Simulation summary

DFT (LDA) run on Kr (space group P6_3/mmc, #194) finished: conventional cell volume (2 atoms) = 75.53 Å³
DFT-r2SCAN run on Hf2V3Ru (space group P63/mmc) finished: conventional cell volume (Z = 2) = 193.3 Å³
r²SCAN+rVV10 run on CaLa2Te4 (space group P2/m, #10) finished: conventional cell volume (Z = 1) = 263.9 Å³, volume per atom = 37.70 Å³
LAK run on Be22Al3Si24P47 (space group P2, #3) finished: conventional cell volume = 1653 Å³, number of formula units Z = 1
MACE-MPA-0 (machine-learned potential) run on Cs3TaS2Se2 (space group Fmm2, #42) finished: conventional cell volume = 1275 Å³, number of formula units Z = 4, volume per atom = 39.83 Å³
DFT-r2SCAN run on K4PbO3 (space group P21) finished: conventional cell volume = 343.4 Å³, number of atoms in the cell = 16, volume per atom = 21.46 Å³
DFT-r2SCAN run on CsVSe2 (space group C2/c) finished: conventional cell volume (Z = 4) = 560.1 Å³, volume per atom = 35.01 Å³
EAM (force field) run on Co2Pd2Ni3 (space group Imm2) finished: conventional cell volume (Z = 2) = 171.9 Å³
SevenNet-l3i5 (machine-learned potential) run on ordered Sn0.5Ge0.5 (space group P6_3mc, #186) finished: conventional cell volume (4 atoms) = 116.6 Å³
MACE-MPA-0 (machine-learned potential) run on FePbGe (space group P4_2/mcm, #132) finished: conventional cell volume (Z = 4) = 223.4 Å³, volume per atom = 18.62 Å³
DFT-r2SCAN run on V6GaAl2 (space group P-1, #2) finished: conventional cell volume (9 atoms) = 124.9 Å³
DFT (LDA) run on MoZn4 (space group Im-3m) finished: conventional cell volume (10 atoms) = 191.9 Å³, volume per atom = 19.19 Å³